Computed values

Cd8Zn23CoTe32 (space group P-42m) by r2SCAN+rVV10 → unit cell volume (64 atoms) 1894 Å³
CsKAgInCl6 (space group I-4m2) by PET-OMat-S (machine-learned potential) → unit cell volume 591.9 Å³, number of formula units Z 2